DFT results

Q: What does PET-OMat-S (machine-learned potential) give for NaAlBiH (space group P63mc)?
A: The volume of the conventional unit cell is 195.1 Å³ and the number of formula units Z is 2.

Task: estimate the r2SCAN+SOC result for TiRh2In (space group Fm-3m).
Answer: cell volume V (Z = 4) 248.2 Å³ and volume per atom 15.52 Å³

Task: estimate the optB88-vdW result for MgGeBi2 (space group P4/mmm).
Answer: unit cell volume 109.5 Å³ and number of atoms in the cell 4

Task: estimate the r2SCAN result for ScAu2 (space group I4/mmm).
Answer: unit-cell volume (6 atoms) 110.2 Å³

Q: What does r2SCAN+rVV10 give for orthorhombic YCoGe (space group #62)?
A: The conventional cell volume (12 atoms) is 211.3 Å³.

Q: What does r2SCAN give for cubic SrWO3 (space group #221)?
A: The unit-cell volume (5 atoms) is 63.53 Å³.

Task: estimate the PBEsol result for tetragonal MgNiGe (space group #129).
Answer: cell volume 92.82 Å³, number of atoms in the cell 6 and volume per atom 15.47 Å³

Task: estimate the r2SCAN result for tetragonal Zr3S (space group #86).
Answer: unit cell volume 617.6 Å³ and number of formula units Z 8

Q: What does PET-OMat-S (machine-learned potential) give for monoclinic Y6In3PN2 (space group #12)?
A: The cell volume V (Z = 2) is 550.1 Å³ and the volume per atom is 22.92 Å³.

Task: estimate the SevenNet-l3i5+D3(BJ) (machine-learned potential) result for monoclinic ordered In0.6Ga0.4As0.6P0.2Sb0.2 (space group #8).
Answer: unit-cell volume (40 atoms) 1070 Å³

Task: estimate the r2SCAN result for Cr4GeSe8 (space group F-43m).
Answer: cell volume V 1155 Å³, number of atoms in the cell 52 and volume per atom 22.21 Å³

Q: What does PBE+D3 give for orthorhombic AlB5As6 (space group #38)?
A: The cell volume is 471.6 Å³ and the number of formula units Z is 2.